Calculated properties

Ag₅Fe₂F₁₂ [C2/m]
functional: r2SCAN+U
principal EFG component Vzz at the Fe site: -8.52 ×10²¹ V/m²
iron electric field gradient (EFG) asymmetry parameter: 0.72

ordered La₂PTe₀.₅S₀.₅ [P2/m]
functional: r2SCAN+rVV10
principal EFG component Vzz at the Te site: -1.35 ×10²¹ V/m²
tellurium electric field gradient (EFG) asymmetry parameter: 0.97
principal EFG component Vzz at the S site: -0.29 ×10²¹ V/m²
sulfur electric field gradient (EFG) asymmetry parameter: 0.74
absolute value of eQV_zz/h at the sulfur nucleus: 0.493 MHz
S NQR frequency ν_NQR (highest line): 0.268 MHz

BaMgAgGa₂ [Imm2]
functional: DFT (r2SCAN)
principal EFG component Vzz at the Ba site: 5.17 ×10²¹ V/m²
barium electric field gradient (EFG) asymmetry parameter: 0.63
absolute value of eQV_zz/h at the barium nucleus: 29.5 MHz
Ba NQR frequency ν_NQR (highest line): 15.7 MHz
principal EFG component Vzz at the Mg site: 0.63 ×10²¹ V/m²
magnesium electric field gradient (EFG) asymmetry parameter: 0.51

MgRhOsO₆ [P4₂nm]
functional: DFT (r2SCAN)
principal EFG component Vzz at the Mg site: 0.46 ×10²¹ V/m²
magnesium electric field gradient (EFG) asymmetry parameter: 0.68
absolute value of eQV_zz/h at the magnesium nucleus: 2.23 MHz
Mg NQR frequency ν_NQR (highest line): 0.620 MHz
principal EFG component Vzz at the Rh site: -1.82 ×10²¹ V/m²

RbAgC2 [P4/mmm]
functional: DFT (r2SCAN)
principal EFG component Vzz at the Rb site: 9.48 ×10²¹ V/m²
rubidium electric field gradient (EFG) asymmetry parameter: 0.00
absolute value of eQV_zz/h at the rubidium nucleus: 30.6 MHz
Rb NQR frequency ν_NQR (highest line): 15.3 MHz
principal EFG component Vzz at the Ag site: -39.0 ×10²¹ V/m²
silver electric field gradient (EFG) asymmetry parameter: 0.00

V₆AuGe [Pm3̄]
functional: DFT (r2SCAN)
principal EFG component Vzz at the V site: 1.71 ×10²¹ V/m²
vanadium electric field gradient (EFG) asymmetry parameter: 0.88
absolute value of eQV_zz/h at the vanadium nucleus: 2.15 MHz
V NQR frequency ν_NQR (highest line): 0.422 MHz
principal EFG component Vzz at the Ge site: 1.40 ×10²¹ V/m²
germanium electric field gradient (EFG) asymmetry parameter: 0.00

AgNi(SO₄)₂ [P1̄]
functional: r2SCAN+U
principal EFG component Vzz at the Ag site: 4.44 ×10²¹ V/m²
silver electric field gradient (EFG) asymmetry parameter: 0.98
principal EFG component Vzz at the Ni site: -2.42 ×10²¹ V/m²
nickel electric field gradient (EFG) asymmetry parameter: 0.43
absolute value of eQV_zz/h at the nickel nucleus: 9.46 MHz
Ni NQR frequency ν_NQR (highest line): 4.87 MHz

MnRh₃H₄ [Pm3̄m]
functional: DFT (r2SCAN)
principal EFG component Vzz at the Mn site: 0.00 ×10²¹ V/m²
principal EFG component Vzz at the Rh site: -4.26 ×10²¹ V/m²
rhodium electric field gradient (EFG) asymmetry parameter: 0.00

Cs₄Au₂Te [I4̄2d]
functional: DFT (r2SCAN)
principal EFG component Vzz at the Cs site: -6.65 ×10²¹ V/m²
cesium electric field gradient (EFG) asymmetry parameter: 0.63
absolute value of eQV_zz/h at the cesium nucleus: 0.552 MHz
Cs NQR frequency ν_NQR (highest line): 0.113 MHz
principal EFG component Vzz at the Te site: 0.45 ×10²¹ V/m²
tellurium electric field gradient (EFG) asymmetry parameter: 0.00

Ba2Rh2Sn2N [C2/m]
functional: DFT (r2SCAN)
principal EFG component Vzz at the Sn site: 11.0 ×10²¹ V/m²
tin electric field gradient (EFG) asymmetry parameter: 0.93
principal EFG component Vzz at the N site: -1.03 ×10²¹ V/m²
nitrogen electric field gradient (EFG) asymmetry parameter: 0.84
absolute value of eQV_zz/h at the nitrogen nucleus: 0.510 MHz
N NQR frequency ν_NQR (highest line): 0.490 MHz

BaNi₂In₈O₁₅ [Cmc2₁]
functional: r2SCAN+U
principal EFG component Vzz at the Ba site: -14.7 ×10²¹ V/m²
barium electric field gradient (EFG) asymmetry parameter: 0.46
absolute value of eQV_zz/h at the barium nucleus: 83.8 MHz
Ba NQR frequency ν_NQR (highest line): 43.4 MHz
principal EFG component Vzz at the Ni site: 1.39 ×10²¹ V/m²
nickel electric field gradient (EFG) asymmetry parameter: 0.80

Sr₃Mg₂Ga₄ [C2/m]
functional: DFT (r2SCAN)
principal EFG component Vzz at the Mg site: -0.80 ×10²¹ V/m²
magnesium electric field gradient (EFG) asymmetry parameter: 0.62
absolute value of eQV_zz/h at the magnesium nucleus: 3.83 MHz
Mg NQR frequency ν_NQR (highest line): 1.08 MHz